Calculated properties

crystal; symmetry; system; experimental value; theory; remark; result
MgCoBO4; Pnma; -; -; r2SCAN; -; "E_hull 0.0 meV per atom; E_coh 5.75 eV per atom; density ρ 4.35 g cm⁻³"
La₆Ge₂AsSe₃; No. 12; -; -; r2SCAN+rVV10; -; PDOS(E_F) of selenium 4p orbitals per eV per atom of Se 0.038
HfTiCu; No. 129; (110) biaxial strain, ε = +1.5%; -; PET-MAD-S 1.6 (machine-learned potential); -; "energy relative to the unstrained structure 3.873 meV per atom; avg. in-plane stress (+ = tension) 2.439 GPa"
indium nitride; No. 216; under 5 GPa; InN (zincblende, F-43m) at ambient pressure: band gap 0.61 eV (direct); HSE06; -; theoretical VBM–CBM gap 0.66 eV
Nb2Ni3Ge; P63/mmc; -; -; r2SCAN; -; "density ρ 9.04 g cm⁻³; decomposition energy ΔE_d (compound minus competing phases) 26 meV per atom; E_coh 5.50 eV per atom; Fermi-level density of states 0.52 per eV per atom"
BiScTe₃; No. 160; Teᵢ, in the growth limit that most favours this defect; -; r2SCAN+rVV10 with HSE06 band edges; further charges may be stable; formation energy for E_F in the middle of the band gap 2.09 eV
Co2MnAl; Fm-3m; (110) surface, ending in Co2MnAl over Co2MnAl; -; r2SCAN; -; work function φ 4.73 eV
HZO; No. 7; Mg_Hf–Ga_Hf complex, chemically ordered alloy; -; HSE06; -; E_b (Fermi energy at mid-gap, positive means attraction) -0.19 eV
La₂CoCuAg; No. 11; -; -; r2SCAN; -; "PDOS(E_F) of lanthanum 5d orbitals per eV per atom of La 0.93; PDOS(E_F) of lanthanum 4f orbitals per eV per atom of La 0.097; PDOS(E_F) of cobalt 3d orbitals per eV per atom of Co 0.49; PDOS(E_F) of copper 3d orbitals per eV per atom of Cu 0.073; PDOS(E_F) of silver 4d orbitals per eV per atom of Ag 0.038"
Sc₆NiBi₂; No. 189; -; -; r2SCAN; -; "optical absorption per unit volume of a small spherical particle in water between 400 and 700 nm 15 μm²/μm³; optical absorption per unit volume of a small spherical particle in water between 700 and 1350 nm 6.4 μm²/μm³"
VCrCo; No. 129; -; -; r2SCAN; -; "mean atoms-in-molecules (AIM) basin volume for V 10.5 Å3; mean atoms-in-molecules (AIM) basin volume for Cr 12.9 Å3; mean atoms-in-molecules (AIM) basin volume for Co 13.1 Å3"
BaGaSn; No. 194; -; -; r2SCAN; -; "mean atoms-in-molecules (AIM) basin volume for Ba 29.9 Å3; mean atoms-in-molecules (AIM) basin volume for Ga 27.2 Å3; mean atoms-in-molecules (AIM) basin volume for Sn 38.6 Å3"
BeSiAsP; Cc; Si on Be's site, in the growth that favours it most; -; r2SCAN with HSE06 band edges; further charges may be stable; formation energy for E_F in the middle of the band gap 1.10 eV
CsKFe₂Si₂O₈; No. 4; -; -; r2SCAN+U+rVV10, with HSE06's ε∞; -; "maximum longitudinal piezoelectric voltage coefficient 87.2 mV m/N; highest piezoelectric coupling k² for thickness-longitudinal vibration 6.4 %; maximum thickness-shear mode (TSM) coupling k² 4.2 %; highest thin-film figure of merit for energy harvesting (e31,f²/ε) 3.3 GPa"
Bi4PdRh; P2/m; -; -; PET-MAD-S 1.6 (machine-learned potential); -; V/N 25.6 Å³/atom
Mg₃B₇O₁₃F boracite; -; -; -; r2SCAN; -; "largest squared electromechanical coupling factor for thickness-shear vibration 1.4 %; maximum e_31,f 0.31 C/m²; maximum piezoelectric energy-harvesting figure of merit (FOM) 1.8 GPa"
BaCa₃Te₄; No. 194; 300 K; -; r2SCAN+rVV10; -; "κ_L ∥ a (within one 100 nm grain) 2.5 W m-1 K-1; b-axis κ_ph within one 100 nm crystallite 2.5 W m-1 K-1; intragrain lattice thermal conductivity along c for a grain size of 100 nm 2.2 W m-1 K-1"
AuCrF₆; No. 148; -; -; r2SCAN+U shifted to the HSE06 gap; -; "zero-frequency electronic refractive index 2.15; electronic part of the relative permittivity (ε_el) 4.60; n(589 nm) 2.83; static electronic birefringence 0.103; birefringence value (Δn) at λ = 589 nm 0.285; direct optical absorption onset E_onset at 1 μm⁻¹ 2.36 eV"
CaAgGa₄; No. 12; (110) slab, 5.1 Å thick; -; r2SCAN; doubtful; DOS near E_F (about ±0.2 eV) 0.372 states/eV per atom
SrCa₂Pd₇Pt₂; No. 166; -; -; r2SCAN; -; K_0 119 GPa
Ba₂Ag₂Sn; No. 15; (010) slab, 6.3 Å thick; -; BLYP+D3; -; work function φ 0.91 eV
Nb₂Ga₃; No. 83; -; -; r2SCAN; -; (ρλ)_max (worst transport axis) 19.5 ×10⁻¹⁶ Ω m²
TlAgMnSnCl₆; No. 146; cell parameters taken from TlAgMnSnBr₆; -; r2SCAN; -; "highest spin moment of any atom 4.540 μB; median photon energy hν for optical transitions 6.795 eV"
Ba₃Ti₃O₈; No. 2; -; -; r2SCAN+U; -; "E_hull 23 meV per atom; density ρ 5.72 g cm⁻³"
tristrontium silicate; No. 130; -; -; PBEsol, at the ground state's structure; -; estimated energy separation from the Ce³⁺ 5d state to the conduction band minimum 1.14 eV
NiGe₂O₅; No. 194; -; -; r2SCAN+U; -; V/N 10.4 Å³/atom
LaNiRuB₂; No. 119; (101) slab, a half-occupied layer of La termination above Ru; -; r2SCAN; -; work function φ 3.01 eV
Sr2InSbO6; P21/c; neutral In vacancy, 40-atom cell; -; r2SCAN; -; "average outward relaxation of the first-neighbor shell around the defect 0.046 Å; maximum host-atom displacement Δr_max 0.374 Å"
CsMgPdCl₆; No. 5; -; -; r2SCAN+rVV10; -; "conduction-band density-of-states effective mass 6.2 m_e; conduction-band effective DOS at 300 K 3.8e+20 per cm³; energy separation to the next conduction band of the same spin 4.15 eV; energy distance to the bottom of the conduction band of opposite spin 0.18 eV; m_h 12 m_e; effective hole mass for density of states calculations 6.0 m_e"
MgZn₂As₂; No. 164; -; -; r2SCAN shifted to the HSE06 gap; -; "zero-frequency electronic refractive index 3.45; electronic part of the relative permittivity (ε_el) 11.9; n(589 nm) 4.19; static electronic birefringence 0.042; birefringence value (Δn) at λ = 589 nm 0.039; direct optical absorption onset E_onset at 1 μm⁻¹ 1.83 eV"
Mg₂VPt₅B₂; No. 127; -; -; PBE; -; magnetic moment 0.00 μB/atom
B2 nitinol; -; -; formation enthalpy -67 kJ/mol (B2); LDA; -; E_f -0.37 eV per atom